First-principles data

- trigonal ZrSn2S3Se3 (space group P3m1), -1% (0001) biaxial strain: r2SCAN+D3(BJ) strain energy Es 2.358 meV/atom, mean in-plane stress σ∥ (positive = tensile) -1.563 GPa
- chantalite (CaAl2SiO4(OH)4): DFT-r2SCAN single-crystal elastic constant C11 177 GPa, single-crystal elastic constant C12 41.3 GPa, single-crystal elastic constant C13 74.7 GPa, single-crystal elastic constant C33 203 GPa, single-crystal elastic constant C44 69.2 GPa, single-crystal elastic constant C66 65.9 GPa
- orthorhombic BiN2F5 (space group Immm), sheared by +1.2% between the [010] and [100] axes: PET-OMAD-S+D3(BJ) (machine-learned potential) (remark: without LO-TO splitting) highest-frequency Γ mode without LO–TO splitting 2378 cm-1
- (10-13)-oriented trigonal InSiSe3 surface (space group P-31m), Se termination above Se, a half layer of Si, Se, In, Se and Se: r2SCAN+rVV10 outward shift δz of outer Se atoms with respect to mid-slab -0.07 Å
- monoclinic K6U5V2O23 (space group P2_1/c): DFT-HSE06 calculated minimum direct energy gap 3.78 eV, calculated Eg (with SOC) 3.41 eV
- rhombohedral ordered Zn0.8Hg0.2Te (space group R3m), at the lattice parameters of Cd4HgTe5: DFT-PBEsol wavenumber of the lowest-lying optical phonon at the Brillouin zone centre (negative if imaginary) 23.62 cm-1
- orthorhombic Sr3Al2Ge3 (space group Cmcm): DFT-r2SCAN modulus of rigidity 25.3 GPa, tensile modulus 63.1 GPa, Poisson ratio (ν) 0.25, ρ_calc 4.30 g/cm3, bulk modulus (K) 40.3 GPa, universal anisotropic index 1.3
- Ti6PdPt (space group Pm-3): DFT-r2SCAN ρ_calc 7.62 g/cm3